Simulation summary

HfPdCuAl (space group P-6m2, no. 187) | r²SCAN | volume-normalized absorption cross section of a small nanosphere in water (400–700 nm): 15 μm²/μm³ | volume-normalized absorption cross section of a small nanosphere in water (700–1350 nm): 8.1 μm²/μm³
Sr2MgTeO6 (space group C2/m), La on Sr's site | r2SCAN with HSE06 band edges (remark: further charges may be stable) | number of unpaired electrons per defect of charge +1: 0.00 | number of unpaired electrons per defect of charge 0: 1
SrRh2Cu4 (space group I4/mmm) | r²SCAN | volume: 15.2 Å³/atom
Mn5Co2Al (space group Pmn21), double counting: fixed, kelvin: 600 | r2SCAN+DMFT at 600 K with a fixed double counting | magnetic-ion contribution to the states at the poorer edge of the DMFT gap (0 if there is no gap or a wide band sets it): 0.00 %